Computed values

Calculations on BaBiO(BO3) (No. 62) (at a temperature of 300 K) with r²SCAN yield a lattice thermal conductivity (a) of 1.4 W/(m K), a lattice thermal conductivity (b) of 4.3 W/(m K) and a lattice thermal conductivity (c) of 1.6 W/(m K).
With r²SCAN, we obtain for SrZr3O4F6 (No. 225) (at a temperature of 600 K) a lattice thermal conductivity of 1.9 W/(m K), an isotopically pure lattice thermal conductivity of 1.9 W/(m K), a lattice thermal conductivity in 100 nm grains of 1.7 W/(m K), a lattice thermal diffusivity of 0.56 mm²/s, an isochoric heat capacity of 3.34 MJ/(m³ K) and a heat capacity weighted anharmonic linewidth percent of frequency of 4.8.
Calculations on NiFeTa4O12 (Cmmm) (at 300 K) with r2SCAN+U yield a lattice thermal conductivity of 6.2 W/(m K), an isotopically pure lattice thermal conductivity of 6.2 W/(m K), a lattice thermal conductivity in 100 nm grains of 4.4 W/(m K), a lattice thermal diffusivity of 2.2 mm²/s, an isochoric heat capacity of 2.75 MJ/(m³ K) and a heat capacity weighted anharmonic linewidth percent of frequency of 3.2.
Calculations on Ba5In4Te4S7 (No. 44) (at a temperature of 600 K) with r2SCAN+rVV10 yield a lattice thermal conductivity (a) of 1.1 W/(m K), a lattice thermal conductivity (b) of 0.46 W/(m K) and a lattice thermal conductivity (c) of 0.53 W/(m K).
Calculations on Mg2TeO5 (No. 15) (at a temperature of 300 K) with r²SCAN yield a lattice thermal conductivity (a) of 9.2 W/(m K), a lattice thermal conductivity (b) of 8.7 W/(m K) and a lattice thermal conductivity (c) of 14 W/(m K).
With r²SCAN, we obtain for SrNb8O14 (Pbam) (at 300 K) a lattice thermal conductivity of 3.6 W/(m K), an isotopically pure lattice thermal conductivity of 3.6 W/(m K), a lattice thermal conductivity in 100 nm grains of 2.6 W/(m K), a lattice thermal diffusivity of 1.4 mm²/s, an isochoric heat capacity of 2.62 MJ/(m³ K) and a heat capacity weighted anharmonic linewidth percent of frequency of 1.7.
With r²SCAN, we obtain for LiPdGaF6 (P-31c) (at 600 K) a lattice thermal conductivity (a) of 2.9 W/(m K), a lattice thermal conductivity (b) of 2.9 W/(m K) and a lattice thermal conductivity (c) of 2.9 W/(m K).
Calculations on BaC4O4 (No. 140) (at a temperature of 600 K) with r²SCAN yield a lattice thermal conductivity of 1.8 W/(m K), an isotopically pure lattice thermal conductivity of 1.8 W/(m K), a lattice thermal conductivity in 100 nm grains of 1.5 W/(m K), a lattice thermal diffusivity of 0.76 mm²/s and an isochoric heat capacity of 2.35 MJ/(m³ K).
Calculations on GeSb (No. 12) (at a temperature of 600 K) with r2SCAN+rVV10 yield a lattice thermal conductivity of 3.3 W/(m K), an isotopically pure lattice thermal conductivity of 3.4 W/(m K), a lattice thermal conductivity in 100 nm grains of 2.2 W/(m K), a lattice thermal diffusivity of 2.3 mm²/s, an isochoric heat capacity of 1.45 MJ/(m³ K) and a heat capacity weighted anharmonic linewidth percent of frequency of 1.6.
Calculations on WMoTe3Se (No. 156) (at a temperature of 300 K) with r2SCAN+rVV10 yield a lattice thermal conductivity of 21 W/(m K), an isotopically pure lattice thermal conductivity of 22 W/(m K), a lattice thermal conductivity in 100 nm grains of 9.6 W/(m K), a lattice thermal diffusivity of 13 mm²/s, an isochoric heat capacity of 1.61 MJ/(m³ K) and a heat capacity weighted anharmonic linewidth percent of frequency of 0.34.
Calculations on alpha-ZnP2O6 (at a temperature of 300 K) with r²SCAN yield a lattice thermal conductivity (a) of 2.8 W/(m K), a lattice thermal conductivity (b) of 2.5 W/(m K) and a lattice thermal conductivity (c) of 7.8 W/(m K).
Calculations on HfTaVO6 (No. 102) (at a temperature of 600 K) with r2SCAN+U yield a lattice thermal conductivity of 4.4 W/(m K), an isotopically pure lattice thermal conductivity of 4.4 W/(m K), a lattice thermal conductivity in 100 nm grains of 3.5 W/(m K), a lattice thermal diffusivity of 1.3 mm²/s, an isochoric heat capacity of 3.30 MJ/(m³ K) and a heat capacity weighted anharmonic linewidth percent of frequency of 4.7.